MgCdTe₂ (P4̄m2, No. 115); MACE-MPA-0 (machine-learned potential); unit cell volume 285.4 Å³; number of formula units Z 2
LiMn₃Ni₂O₈ (Imm2, No. 44); PBE+U; unit cell volume 296.5 Å³; number of formula units Z 2; volume per atom 10.59 Å³
NiIn2 (I4/mcm); MACE-MPA-0 (machine-learned potential); unit cell volume (12 atoms) 226.7 Å³; volume per atom 18.89 Å³
Cd₃ZnSe₄ (Pm, No. 6); PET-MAD-S 1.6 (machine-learned potential); unit cell volume 217.6 Å³; number of formula units Z 1
A15 Mo₃Ga (Pm3̄n, No. 223); r²SCAN+SOC; unit cell volume (Z = 2) 120.5 Å³
Sr2Zn2Al (Immm); r2SCAN; unit cell volume 264.7 Å³; number of atoms in the cell 10
GeSi₄C₅ (I4̄, No. 82); PBEsol; unit cell volume 212.6 Å³; number of formula units Z 2
La₃SmCr₄O₁₂ (Pm, No. 6); PBE+U; unit cell volume 243.0 Å³; number of atoms in the cell 20; volume per atom 12.15 Å³